Calculated properties

KCo(HCO2)3 (C2/c) / r2SCAN+U / K 3p orbital occupancy per atom: 6.0 / occupied K 3p band center relative to the valence band maximum: -11.63 eV / Co 3d orbital occupancy per atom: 7.2 / occupied Co 3d band center relative to the valence band maximum: -2.16 eV / H 1s orbital occupancy per atom: 0.8 / occupied H 1s band center relative to the valence band maximum: -6.00 eV
K3DyAs2S8 (C2/c) / r2SCAN+rVV10 / S 3p orbital occupancy per atom: 4.7 / occupied S 3p band center relative to the valence band maximum: -1.95 eV
Sc4GaC2As (P-6m2) / DFT (r2SCAN) / Sc 3d orbital occupancy per atom: 1.7 / Ga 4s orbital occupancy per atom: 1.4 / Ga 4s-band center vs. EF (occupied states): -5.32 eV / Ga 4p orbital occupancy per atom: 2.3 / Ga 4p-band center vs. EF (occupied states): -1.41 eV / C 2p orbital occupancy per atom: 3.5
Ni2Pt2GeSi (P4mm) / DFT (r2SCAN) / Ge 4p orbital occupancy per atom: 3.0 / Ge 4p-band center vs. EF (occupied states): -5.28 eV / Si 3p orbital occupancy per atom: 2.9 / Si 3p-band center vs. EF (occupied states): -5.49 eV
RaAc2ZnS5 (I4/mcm) / r2SCAN+rVV10 / Zn 3d orbital occupancy per atom: 10 / occupied Zn 3d band center relative to the valence band maximum: -6.22 eV / Ac 6d orbital occupancy per atom: 1.8 / Ac 5f orbital occupancy per atom: 0.5 / occupied Ac 5f band center relative to the valence band maximum: -2.88 eV / S 3p orbital occupancy per atom: 4.9
SrYPt10 (Pmmm) / DFT (r2SCAN) / Y 4d orbital occupancy per atom: 1.8 / Y 4d-band center vs. EF (occupied states): -3.28 eV / Pt 5d orbital occupancy per atom: 9.0 / Pt 5d-band center vs. EF (occupied states): -3.32 eV
CsZnMoF6 (Imma) / r2SCAN+U / F 2p orbital occupancy per atom: 5.7 / occupied F 2p band center relative to the valence band maximum: -4.43 eV
LiYCdBr6 (P-31c) / r2SCAN+rVV10 / Y 4d orbital occupancy per atom: 1.7 / Cd 4d orbital occupancy per atom: 10 / occupied Cd 4d band center relative to the valence band maximum: -7.11 eV / Br 4p orbital occupancy per atom: 5.5 / occupied Br 4p band center relative to the valence band maximum: -1.42 eV
MnO2 (P4_2/m) / r2SCAN+U / Mn 3d orbital occupancy per atom: 4.8 / occupied Mn 3d band center relative to the valence band maximum: -3.94 eV / O 2p orbital occupancy per atom: 4.9 / occupied O 2p band center relative to the valence band maximum: -2.96 eV
LaY2Co (Cmcm) / DFT (r2SCAN) / La 5d orbital occupancy per atom: 2.6 / La 5d-band center vs. EF (occupied states): -1.53 eV / La 4f orbital occupancy per atom: 0.2 / La 4f-band center vs. EF (occupied states): -1.31 eV / Y 4d orbital occupancy per atom: 2.0 / Y 4d-band center vs. EF (occupied states): -1.38 eV
Ca3Au2Ge4 (C2/m) / DFT (r2SCAN) / Au 5d orbital occupancy per atom: 9.7 / Au 5d-band center vs. EF (occupied states): -5.23 eV / Ge 4s orbital occupancy per atom: 1.5 / Ge 4s-band center vs. EF (occupied states): -8.78 eV / Ge 4p orbital occupancy per atom: 3.4 / Ge 4p-band center vs. EF (occupied states): -2.91 eV
LaC6N9 (Cmcm) / DFT (r2SCAN) / N 2p orbital occupancy per atom: 3.7 / occupied N 2p band center relative to the valence band maximum: -3.29 eV